formula  space group  method  remark  result
monoclinic As₂Li₄NiO₈  No. 14  r2SCAN+U  -  density 3.47 g/cm³; energy above competing phases 44 meV/atom
a-Fe-B (32 at.% B, balance Fe)  -  r2SCAN  a learned potential made the glass  density 7.11 g/cm³